{"formula": "pyrite-type CdSe2", "case": "(100) surface plane", "xc": "r2SCAN+rVV10", "surface ionisation energy I at the semilocal level [eV]": 5.03, "surface electron affinity (semilocal DFT) [eV]": 4.03}